We ran r2SCAN+rVV10 on monolayer Sb₂Te₃ contacted by TaN(100) (remark: the sheet didn't stay whole) and found that its contact work function is 3.09 eV.